Calculated properties

orthorhombic Li3PS2Se2 [#42] by DFT (PBE) (remark: doubtful: the cell's symmetry or starting geometry may have kept it from a lower structure) -> volume of the unit cell 696.0 Å³, number of atoms in the cell 32
rhombohedral CoKS2 [#160] by DFT (r2SCAN) -> unit cell volume (hexagonal axes, Z = 3) 220.2 Å³, volume per atom 18.35 Å³
triclinic Sn2Zn2Cu4Se7S [#1] by DFT (r2SCAN) -> unit cell volume 362.8 Å³, number of formula units Z 1, volume per atom 22.68 Å³
trigonal FeTi3Zr3Se2 [#157] by PET-OMat-S (machine-learned potential) -> conventional cell volume 316.7 Å³, number of formula units Z 2, volume per atom 17.59 Å³
monoclinic Sc2S3 (discandium trisulfide) [#12] by DFT (PBEsol) -> volume of the unit cell (20 atoms) 409.5 Å³, volume per atom 20.48 Å³
Mg6GaGe2 [Immm] by DFT (r2SCAN) -> conventional cell volume (Z = 2) 392.8 Å³
cubic YNaRb2Cl6 [#225] by SevenNet-0 (machine-learned potential) -> cell volume 1260 Å³, number of formula units Z 4, volume per atom 31.50 Å³
cubic Y3MgO [#221] by DFT (r2SCAN) -> volume of the unit cell 113.0 Å³, number of atoms in the cell 5, volume per atom 22.61 Å³
tetragonal RaLi2Se2 [#139] by DFT (r2SCAN) -> unit cell volume (10 atoms) 241.6 Å³, volume per atom 24.16 Å³
tetragonal Ir3Mn [#123] by MACE-MPA-0 (machine-learned potential) (remark: not the ground state) -> unit-cell volume (4 atoms) 56.44 Å³, volume per atom 14.11 Å³
orthorhombic ordered Ba0.5Sr0.5Ga2 [#47] by DFT (PBE) -> volume of the conventional unit cell 167.8 Å³, number of atoms in the cell 6
B2 GaNi [#221] by PET-OMATPES (a learned potential that was trained on r2SCAN), at its own relaxed structure and not DFT's -> unit cell volume 23.82 Å³, number of atoms in the cell 2